DFT results

Compound & Space group & Case & Method & Remark & Result \\
\hline
TiAu2Zn & Fm-3m & - & PBEsol+DMFT & - & electronic specific-heat coefficient γ 5.832 mJ/(mol K²) \\
Mg3Ag5 & P4/mmm & - & DFT (r2SCAN) & - & E_above_hull 13 meV per atom; energy of cohesion 2.59 eV atom⁻¹; DOS(E$_F$) 0.28 per eV per atom; bare Sommerfeld coefficient 5.36 mJ/(mol K²); calculated density 7.16 g/cm3 \\
CNTaTi$_3$ & Imm2, #44 & - & PBEsol+DMFT & - & electronic specific-heat coefficient γ 7.272 mJ/(mol K²) \\
ordered Mg$_{0.25}$Zn$_{0.75}$O & Pmn2$_1$, #31 & - & DFT (r2SCAN) & - & V(300 K) 11.91 Å³/atom; density ρ at T = 300 K 4.96 g/cm3; static bulk modulus B$_0$ 143 GPa; K(T = 0 K) 139 GPa; K(T = 300 K) 139 GPa; isobaric heat capacity at 300 K 39.2 J/(mol K) \\
CaLa$_2$Y$_6$ & P$\bar{1}$, #2 & - & DFT (r2SCAN) & - & E_above_hull 44 meV per atom; energy of cohesion 3.81 eV atom⁻¹; DOS(E$_F$) 0.99 per eV per atom; bare Sommerfeld coefficient 20.97 mJ/(mol K²); calculated density 4.46 g/cm3 \\
AsGeSbSr$_2$ & P2$_1$/m, #11 & - & r²SCAN+rVV10 & - & E_above_hull 103 meV per atom; energy of cohesion 3.66 eV atom⁻¹; DOS(E$_F$) 0.12 per eV per atom; bare Sommerfeld coefficient 1.40 mJ/(mol K²); calculated density 4.69 g/cm3; DFT+SOC formation energy -0.900 eV atom⁻¹ \\
PuRb$_3$S$_6$U$_2$ & C2/m, #12 & - & r²SCAN+rVV10 & - & E_above_hull 0.0 meV per atom; energy of cohesion 4.88 eV atom⁻¹; DOS(E$_F$) 0.24 per eV per atom; bare Sommerfeld coefficient 6.6 mJ/(mol K²); calculated density 5.70 g/cm3; DFT+SOC formation energy -1.803 eV atom⁻¹ \\
Co$_3$La$_4$MnO$_{12}$ & P$\bar{1}$, #2 & - & DFT (r2SCAN) & - & E_above_hull 6 meV per atom; energy of cohesion 6.05 eV atom⁻¹; DOS(E$_F$) 0.33 per eV per atom; bare Sommerfeld coefficient 15.6 mJ/(mol K²); calculated density 7.05 g/cm3 \\
glassy Ni-Zr (33 at.% Zr, balance Ni) & - & - & DFT (r2SCAN) & a learned potential made the glass; some cells are partly ordered & Fermi-level density of states 0.72 per eV per atom; bare band specific-heat coefficient γ$_b$ 2.0 ×10⁻⁴ k_B/K per atom \\
Hf$_2$SnZn$_2$ & Cmmm, #65 & - & DFT (r2SCAN) & - & E_above_hull 55 meV per atom; energy of cohesion 4.08 eV atom⁻¹; DOS(E$_F$) 0.45 per eV per atom; bare Sommerfeld coefficient 5.30 mJ/(mol K²); calculated density 10.98 g/cm3; DFT+SOC formation energy -0.293 eV atom⁻¹ \\
As$_2$Ni$_2$Sm & P4/nmm, #129 & - & DFT (r2SCAN) & - & E_above_hull 6 meV per atom; DOS(E$_F$) 0.33 per eV per atom; bare Sommerfeld coefficient 3.95 mJ/(mol K²); calculated density 8.55 g/cm3 \\
Co2Al2Si & P-3m1 & +1% uniaxial strain along [0001] & PBEsol+DMFT & - & electronic specific-heat coefficient γ 8.790 mJ/(mol K²) \\
ZnNiMnF6 & P-31c & - & r²SCAN+U & - & constant-volume heat capacity at 50 K 30.6 J/(mol K); constant-volume heat capacity at 100 K 90.9 J/(mol K); constant-volume heat capacity at 200 K 164.7 J/(mol K); constant-volume heat capacity at 298 K 193.5 J/(mol K); constant-volume heat capacity at 600 K 216.0 J/(mol K); constant-volume heat capacity at 1000 K 221.4 J/(mol K) \\
AgInP$_2$Se$_6$ & P$\bar{3}$1c, #163 & - & r²SCAN+rVV10 & - & constant-volume heat capacity at 50 K 100 J/(mol K); constant-volume heat capacity at 100 K 164 J/(mol K); constant-volume heat capacity at 200 K 212 J/(mol K); constant-volume heat capacity at 298 K 230 J/(mol K); constant-volume heat capacity at 600 K 244 J/(mol K); constant-volume heat capacity at 1000 K 247 J/(mol K) \\
Nb4Ni2C & Fd-3m & - & DFT (r2SCAN) & - & constant-volume heat capacity at 50 K 32.2 J/(mol K); constant-volume heat capacity at 100 K 89.6 J/(mol K); constant-volume heat capacity at 200 K 135.1 J/(mol K); constant-volume heat capacity at 298 K 152.6 J/(mol K); constant-volume heat capacity at 600 K 168.0 J/(mol K); constant-volume heat capacity at 1000 K 172.2 J/(mol K) \\
FeN$_2$ & Pnnm, #58 & - & DFT (r2SCAN) & - & phonon entropy S$_{ph}$(50 K) 0.6 J/(mol K); phonon entropy S$_{ph}$(100 K) 4.5 J/(mol K); phonon entropy S$_{ph}$(200 K) 19.5 J/(mol K); phonon entropy S$_{ph}$(298 K) 35.7 J/(mol K); phonon entropy S$_{ph}$(600 K) 75.9 J/(mol K); phonon entropy S$_{ph}$(1000 K) 111.0 J/(mol K) \\
Ba$_3$C$_3$CoN$_3$ & P6$_3$/m, #176 & - & DFT (r2SCAN) & - & phonon entropy S$_{ph}$(50 K) 36 J/(mol K); phonon entropy S$_{ph}$(100 K) 97 J/(mol K); phonon entropy S$_{ph}$(200 K) 192 J/(mol K); phonon entropy S$_{ph}$(298 K) 261 J/(mol K); phonon entropy S$_{ph}$(600 K) 404 J/(mol K); phonon entropy S$_{ph}$(1000 K) 521 J/(mol K) \\
Hf$_2$N$_2$NbTa & P4mm, #99 & - & PBEsol+DMFT & - & electronic specific-heat coefficient γ 7.272 mJ/(mol K²) \\
Hf$_3$N$_4$Nb$_3$O$_6$ & Amm2, #38 & - & PBEsol+DMFT & - & electronic specific-heat coefficient γ 8.93 mJ/(mol K²) \\
AsGeSe$_2$Y$_4$ & P2/m, #10 & - & DFT (r2SCAN) & - & E_above_hull 0.0 meV per atom; energy of cohesion 5.36 eV atom⁻¹; DOS(E$_F$) 0.22 per eV per atom; bare Sommerfeld coefficient 4.08 mJ/(mol K²); calculated density 5.55 g/cm3 \\
ZrNiAl-type RuScSi & - & - & r²SCAN, quasi-harmonic to first order, at constant pressure, with the electrons' part, if any & - & heat capacity at constant pressure at 300 K (r2SCAN) 67.2 J/(mol K) \\
IrMoNi$_2$ & I$\bar{4}$m2, #119 & - & DFT (r2SCAN) & - & E_above_hull 15 meV per atom; energy of cohesion 5.67 eV atom⁻¹; DOS(E$_F$) 0.78 per eV per atom; bare Sommerfeld coefficient 7.36 mJ/(mol K²); calculated density 13.33 g/cm3; DFT+SOC formation energy -0.163 eV atom⁻¹ \\
Fe$_4$HfSi$_3$ & P4/mmm, #123 & - & PBEsol+DMFT & - & electronic specific-heat coefficient γ 7.560 mJ/(mol K²) \\
Sc4ZrNi2Bi & I4/mcm & - & DFT (r2SCAN) & - & E_above_hull 50 meV per atom; energy of cohesion 4.62 eV atom⁻¹; DOS(E$_F$) 0.77 per eV per atom; bare Sommerfeld coefficient 14.56 mJ/(mol K²); calculated density 6.04 g/cm3; DFT+SOC formation energy -0.437 eV atom⁻¹ \\
Cu5F8 & C2/m & - & DFT (r2SCAN) & - & E_above_hull 122 meV per atom; energy of cohesion 3.61 eV atom⁻¹; DOS(E$_F$) 0.58 per eV per atom; bare Sommerfeld coefficient 17.8 mJ/(mol K²); calculated density 4.64 g/cm3 \\
AuGa$_4$Ti$_5$ & P4/mmm, #123 & - & DFT (r2SCAN) & - & E_above_hull 12 meV per atom; energy of cohesion 4.33 eV atom⁻¹; DOS(E$_F$) 0.61 per eV per atom; bare Sommerfeld coefficient 14.3 mJ/(mol K²); calculated density 7.56 g/cm3; DFT+SOC formation energy -0.516 eV atom⁻¹ \\
LuRbSe$_2$ & R$\bar{3}$m, #166 & - & DFT-PBEsol & - & lowest q = 0 optical phonon frequency ν$_{opt}$ (minus sign if imaginary) 68.23 1/cm; average linear thermal expansion coefficient at 300 K 15.59 ppm/K; in-plane (⊥ c) coefficient of linear thermal expansion at 300 K 13.32 ppm/K; CTE ∥ c at 300 K 20.11 ppm/K; Gruneisen gamma at 300 K 1.347; isobaric heat capacity at 300 K 99.00 J/(mol K) \\
ZnRu2O6 & P321 & - & DFT (r2SCAN) & - & phonon entropy S$_{ph}$(50 K) 5.4 J/(mol K); phonon entropy S$_{ph}$(100 K) 27.0 J/(mol K); phonon entropy S$_{ph}$(200 K) 90.0 J/(mol K); phonon entropy S$_{ph}$(298 K) 149.4 J/(mol K); phonon entropy S$_{ph}$(600 K) 283.5 J/(mol K); phonon entropy S$_{ph}$(1000 K) 392.4 J/(mol K) \\
Ge$_3$Ir$_4$La$_4$ & C2/c, #15 & - & DFT (r2SCAN) & - & E_above_hull 0.0 meV per atom; energy of cohesion 6.01 eV atom⁻¹; DOS(E$_F$) 0.31 per eV per atom; bare Sommerfeld coefficient 8.0 mJ/(mol K²); calculated density 10.71 g/cm3; DFT+SOC formation energy -0.912 eV atom⁻¹ \\
Ag$_4$P$_2$S$_7$ & C2/c, #15 & - & DFT (r2SCAN) & - & constant-volume heat capacity at 50 K 110 J/(mol K); constant-volume heat capacity at 100 K 185 J/(mol K); constant-volume heat capacity at 200 K 257 J/(mol K); constant-volume heat capacity at 298 K 287 J/(mol K); constant-volume heat capacity at 600 K 313 J/(mol K); constant-volume heat capacity at 1000 K 320 J/(mol K) \\
Al$_2$Fe$_3$Si & P$\bar{3}$m1, #164 & - & DFT (r2SCAN) & - & E_above_hull 66 meV per atom; energy of cohesion 4.51 eV atom⁻¹; DOS(E$_F$) 0.46 per eV per atom; bare Sommerfeld coefficient 6.54 mJ/(mol K²); calculated density 6.17 g/cm3 \\
V2SiSb3 & P-4m2 & on the lattice of Ti2SiSb3 & PBEsol+DMFT & - & electronic specific-heat coefficient γ 16.422 mJ/(mol K²) \\